DFT results

Cu2OCl2 [Fddd]
functional: r²SCAN+U
total magnetic moment per atom: 0.0 μB per atom

Co₂YZn₄ [I4/mmm]
functional: r²SCAN + spin-orbit coupling
m_orb(Co) for M ∥ [110]: 0.088 μB
m_orb(Co) for M ∥ [1 −1 0]: 0.081 μB

Pt₅Rh₆Ta [Cmmm], Ag replacing Pt (Ag_Pt) (site 2 of 3), 1 in every 15 substituted
functional: vdW-DF-C09
mean density of states in a window of roughly ±0.4 eV centred on E_F: 1.160 states/eV per atom

Cl₆Fr₃Rh [C2/m]
functional: r²SCAN+rVV10
avg. Bader charge (Fr): 0.88 e
avg. Bader charge (Rh): 1.04 e
avg. Bader charge (Cl): -0.62 e

ClCs₂F₅InNa [I4mm]
functional: DFT (PBEsol)
calculated lowest direct band-gap energy E_dir: 4.296 eV

V3Mo2Rh [P4/mmm], (101) surface, 8.6 Å film
functional: DFT-LDA
remark: doubtful: it includes the strain energy of another functional's geometry
surface energy: 3.3 J/m2

H₅I₂P [Cm]
functional: HSE06 hybrid DFT
calculated E_gap: 4.5 eV

C₄H₁₆B₂N₂ [P-1]
functional: r²SCAN+rVV10
average self-force constant of C: 850 N/m
average self-force constant of H: 209 N/m
average self-force constant of B: 516 N/m
average self-force constant of N: 683 N/m